Q: What does PBEsol+SOC give for Co₂NiIr₂Al₅ [Cm, #8] (remark: another spin order may be lower)?
A: The total moment μ_tot is 1.04 μB per formula unit.

Q: What does optB86b-vdW give for BiO(NO₃) (bismuthyl nitrate) [Pcca, #54]?
A: The magnetic moment per formula unit is 0.00 μB.

Task: estimate the r²SCAN+rVV10 result for CaZn₂Te₃ [Cc, #9].
Answer: magnetic moment 0.00 μB per formula unit

Task: estimate the DFT-PBE result for LaIrGe [I4₁md, #109].
Answer: net moment 0.00 μB/formula unit

Q: What does r²SCAN+rVV10 give for Cd₇In₆Si₄As₁₆ [I4̄3m, #217]?
A: The total magnetic moment per formula unit is 0.00 μB.

Task: estimate the DFT-r2SCAN result for Bi₂BeTa₂O₉ [Cc, #9].
Answer: total spin moment per formula unit 0.00 μB

Task: estimate the r²SCAN+rVV10 result for In₃Sn₄P₃S₄ [P1, #1].
Answer: magnetic moment 0.00 μB per formula unit

Q: What does DFT-r2SCAN give for MnNi₆Al [P4/mmm, #123]?
A: The total magnetic moment is 6.44 μB per formula unit.

Q: What does DFT-r2SCAN give for Y6ScIn [P4/mmm]?
A: The total magnetic moment per formula unit is 0.00 μB.

Task: estimate the DFT-r2SCAN result for TiTaFeRu [P4mm, #99].
Answer: net moment m per formula unit 0.9 μ_B

Task: estimate the r²SCAN+rVV10 result for Hg₄Sb₂ONF₁₂ [F4̄3m, #216].
Answer: magnetic moment per formula unit 0.00 μB

Task: estimate the DFT-r2SCAN result for Mg₁₅ZrTi₁₆O₄₈ [R3, #146] (remark: the magnetic order is undecided).
Answer: total spin moment per formula unit 2.00 μB

Q: What does DFT-r2SCAN give for Ti₃P [Pnma, #62]?
A: The total magnetic moment is 0.00 μB per formula unit.

Task: estimate the DFT-r2SCAN result for MnPdS₂ [R3̄m, #166] (remark: other calculations of this phase find no net moment).
Answer: net moment 3.07 μB/formula unit

Task: estimate the r²SCAN+rVV10 result for Sc₃Si₄Bi₃ [Pmmn, #59].
Answer: total spin moment per formula unit 0.00 μB

Q: What does DFT-r2SCAN give for MnHfF₆ [Fm3̄m, #225]?
A: The total magnetic moment is 0.00 μB/formula unit.